Crystal, Space group, Method, Formation energy [eV/atom], measured
Li2UN2, "P-3m1, #164", r2SCAN, -1.10, -
Ti2B2N, "R-3m, #166", r2SCAN, -1.37, -
LaOI, P4/nmm, r2SCAN+rVV10, -3.10, -
Cs2HgFeF6, "Fm-3m, #225", r2SCAN+U, -2.52, -
SnI2Cl6, "P-1, #2", rev-vdW-DF2, -0.65, -
NaWNF4, "Cc, #9", r2SCAN, -2.44, -
Pb2Th5O12, "I4/mmm, #139", rev-vdW-DF2, -3.45, -
RaAcPt2, "R-3m, #166", r2SCAN, -0.98, -
CsKO2, "Pmn2_1, #31", r2SCAN, -1.15, -
InGaAsP3, "P3m1, #156", r2SCAN, -0.10, -
BeZnS2, "P-4m2, #115", r2SCAN, -1.07, -
MnNi6H3, "R3, #146", r2SCAN, -0.03, -
Li2BeGeS4, "I-4, #82", r2SCAN, -1.09, -
Sc2In, "P6_3/mmc, #194", PET-MAD-S 1.6 (machine-learned potential), -0.47, -
Ba3MoO6, "Fm-3m, #225", PBE, -2.47, -
MnFe2Cl7, P1, r2SCAN+rVV10, -1.31, -
LaCuSi, "P6_3/mmc, #194", PBEsol, -0.62, -
damiaoite (PtIn2), -, r2SCAN, -0.61, -
MgGa2, "I4_1/amd, #141", r2SCAN, -0.07, MgGa2 (phase not stated): formation enthalpy -34.2 kJ/mol (referred to solid Mg and solid Ga)
SnSiS4, "P-3m1, #164", LDA, 0.21, -
K2NaGaP2, "Ibam, #72", vdW-DF3-opt2, -0.50, -
BiZnAsBr2, "Pm, #6", r2SCAN+D4, -0.56, -
CaCdZn4, "P-6m2, #187", r2SCAN, -0.21, -
ThCo3B2, "P6/mmm, #191", r2SCAN, -0.36, -